Computed values

r²SCAN gives Mg$_{5}$CrSe$_{6}$ in #12 a magnetic moment of 0.00 μB/atom. r2SCAN+U predicts that MnMoF5 in C2/c has a magnetic moment of 0.29 μB/atom. HSE06 predicts that Ni$_{5}$Si in #65 has a magnetic moment of 0.54 μB/atom. r2SCAN+U gives BaEuVO$_{4}$ in #5 a magnetic moment of 1.14 μB/atom. r2SCAN+rVV10 gives MgZn$_{2}$As$_{2}$ in #164 a magnetic moment of 0.00 μB/atom. r²SCAN predicts that CaFe$_{2}$Ni$_{3}$ in #191 has a magnetic moment of 1.25 μB/atom. r²SCAN predicts that V$_{5}$NiIr$_{4}$ in #123 has a magnetic moment of 0.39 μB/atom. r2SCAN+rVV10 gives CaMnSi in #129 a magnetic moment of 0.00 μB/atom. r2SCAN+rVV10 gives Zn$_{5}$Te$_{4}$Se in #156 a magnetic moment of 0.00 μB/atom. r²SCAN predicts that V2Mn3Ru3 in R3m has a magnetic moment of 0.85 μB/atom. HSE06 predicts that La3Ga5O12 in Ia-3d has a magnetic moment of 0.00 μB/atom. r²SCAN gives NaSi$_{2}$O$_{4}$(OH) in #12 a magnetic moment of 0.00 μB/atom. r2SCAN+rVV10 gives Ba$_{5}$Sb$_{2}$Te in #62 a magnetic moment of 0.00 μB/atom. WC gives Fe5Si3 in Im-3m a magnetic moment of 0.47 μB/atom. In the lab, Fe5Si3 (D8_8 (Mn5Si3 type), P63/mcm) shows a saturation moment per atom of 0.606 μB (0 K). r²SCAN predicts that hexagonal vanadium disilicide has a magnetic moment of 0.06 μB/atom. r2SCAN+rVV10 predicts that GeTe in R-3m has a magnetic moment of 0.00 μB/atom. r²SCAN gives Mn$_{2}$Pd$_{4}$Au$_{3}$ in #12 a magnetic moment of 0.00 μB/atom. r2SCAN+U gives K$_{2}$Mn$_{3}$(SO$_{4}$)$_{3}$(OH)$_{2}$·2H$_{2}$O in #36 a magnetic moment of 0.17 μB/atom. r2SCAN+rVV10 gives YRu$_{3}$P$_{4}$ in #11 a magnetic moment of 0.00 μB/atom. vdW-DF-cx predicts that Fe5Ge2 in C2/m (spins ferromagnetic) has a magnetic moment of 1.66 μB/atom. r2SCAN+rVV10 predicts that ScCrC$_{2}$ in #194 has a magnetic moment of 0.00 μB/atom. r2SCAN+rVV10 gives Cu$_{2}$CdS$_{2}$ in #164 a magnetic moment of 0.00 μB/atom. vdW-DF-cx gives scacchite (manganese dichloride) (remark: in its own antiferromagnetic order) a magnetic moment of 0.00 μB/atom. r2SCAN+U predicts that Pb2V3O9 in P1 has a magnetic moment of 0.00 μB/atom.